Calculated properties

formula; space group; case; method; result
tetragonal SnHgAg₂Te₄; #82; temperature: 300; r²SCAN+rVV10; "fractional four-phonon contribution to the inverse lifetime of heat-carrying phonons at room temperature from Boltzmann transport theory at the r2SCAN level 36.6 %; cutoff MFP giving half of the total lattice thermal conductivity at room temperature by the BTE with the r2SCAN meta-GGA 17.7 nm"
Ti2V3Si4; P21/c; -; DFT (r2SCAN); average interband ε₂ between 800 and 2500 nm 40